ScZrCSe (P6₃mc) | r²SCAN | field gradient Vzz (Sc): 0.39 ×10²¹ V/m² | field gradient's asymmetry (Sc): 0.00 | quadrupole coupling size (Sc): 2.08 MHz | highest NQR line (Sc): 0.446 MHz | field gradient Vzz (Zr): 0.91 ×10²¹ V/m² | field gradient's asymmetry (Zr): 0.00
Ag₃OF₂ (Pnma) | r²SCAN | field gradient Vzz (O): 4.14 ×10²¹ V/m² | field gradient's asymmetry (O): 0.78 | quadrupole coupling size (O): 2.56 MHz | highest NQR line (O): 0.702 MHz
LaCu6In6 (Immm) | r²SCAN | field gradient Vzz (La): -2.69 ×10²¹ V/m² | field gradient's asymmetry (La): 0.59 | quadrupole coupling size (La): 13.4 MHz | highest NQR line (La): 2.76 MHz
Ti₆InSb (Amm2) | r²SCAN | field gradient Vzz (In): -1.31 ×10²¹ V/m² | field gradient's asymmetry (In): 0.42 | quadrupole coupling size (In): 24.5 MHz | highest NQR line (In): 4.02 MHz | field gradient Vzz (Sb): 2.85 ×10²¹ V/m² | field gradient's asymmetry (Sb): 0.74
SrMgCu₂Si₂ (P-3m1) | r²SCAN | field gradient Vzz (Sr): -1.68 ×10²¹ V/m² | field gradient's asymmetry (Sr): 0.00 | quadrupole coupling size (Sr): 12.4 MHz | highest NQR line (Sr): 2.07 MHz | field gradient Vzz (Mg): 0.46 ×10²¹ V/m² | field gradient's asymmetry (Mg): 0.00
CsRbHgCl₄ (P2₁/m) | r2SCAN+rVV10 | field gradient Vzz (Cs): -2.84 ×10²¹ V/m² | field gradient's asymmetry (Cs): 0.54 | quadrupole coupling size (Cs): 0.235 MHz | highest NQR line (Cs): 0.049 MHz | field gradient Vzz (Rb): -3.71 ×10²¹ V/m² | field gradient's asymmetry (Rb): 0.63
Rb₃KZn₂F₉ (P-3m1) | r²SCAN | field gradient Vzz (K): -2.81 ×10²¹ V/m² | field gradient's asymmetry (K): 0.00 | quadrupole coupling size (K): 4.10 MHz | highest NQR line (K): 2.05 MHz | field gradient Vzz (Zn): 1.11 ×10²¹ V/m² | field gradient's asymmetry (Zn): 0.00
KYCuBr₆ (C2) | r2SCAN+U+rVV10 | field gradient Vzz (K): -0.55 ×10²¹ V/m² | field gradient's asymmetry (K): 0.29 | quadrupole coupling size (K): 0.800 MHz | highest NQR line (K): 0.406 MHz | field gradient Vzz (Y): -4.18 ×10²¹ V/m² | field gradient's asymmetry (Y): 0.61